crystal  space group  theory  result
WNi4 intermetallic  I4/mmm, No. 139  LAK  density of electronic states g(E) within roughly 0.2 eV on either side of the Fermi level 0.957 states/eV per atom; spin polarization around the Fermi energy -48.97 %; maximum local spin moment 0.895 Bohr magnetons
InAu2Bi intermetallic  Pm, No. 6  LDA  density of electronic states g(E) within roughly 0.2 eV on either side of the Fermi level 0.394 states/eV per atom; mean carrier speed at the Fermi energy 9.355 10⁵ m/s
Au2Zn3  R-3m  r²SCAN+D3(BJ)  density of electronic states g(E) within roughly 0.2 eV on either side of the Fermi level 0.202 states/eV per atom
Nb2TiGeC4  P3m1, No. 156  vdW-DF3-opt2  density of electronic states g(E) within roughly 0.2 eV on either side of the Fermi level 0.457 states/eV per atom